1. orthorhombic Rb2Tl2In [Fmm2, #42]: r2SCAN+rVV10 formation enthalpy -0.2 eV/atom
2. YOsIrB2 [Fdd2]: DFT (r2SCAN) formation enthalpy -0.7 eV/atom
3. rhombohedral Li3BiO3 [R-3, #148]: DFT (r2SCAN) formation enthalpy -1.7 eV/atom
4. tetragonal KTlRuF6 [I-4m2, #119]: DFT (r2SCAN) formation enthalpy -2.3 eV/atom
5. K2NiAs2 [Cmcm]: DFT (PBE) formation enthalpy -0.4 eV/atom
6. rhombohedral ZnBr2 (zinc dibromide) [R-3m, #166]: r2SCAN+rVV10 formation enthalpy -1.0 eV/atom; vs lab value: ZnBr2 (I41/acd): formation enthalpy -328 kJ/mol (298 K)
7. monoclinic CsC7P [C2/m, #12]: r2SCAN+rVV10 formation enthalpy 0.0 eV/atom
8. tetragonal ordered Mg0.5Zn0.5Te [I-42d, #122]: DFT (PBE) formation enthalpy -0.7 eV/atom
9. tetragonal CdGaAlTe4 [I-4, #82]: hybrid DFT (HSE06) formation enthalpy -0.5 eV/atom
10. triclinic K4SnO4 (potassium orthostannate) [P-1, #2]: r2SCAN+rVV10 formation enthalpy -1.7 eV/atom
11. monoclinic GaPO3 [P21, #4]: DFT (r2SCAN) formation enthalpy -1.9 eV/atom
12. tetragonal CaCu4P2 [P42/mnm, #136]: r2SCAN+rVV10 formation enthalpy -0.5 eV/atom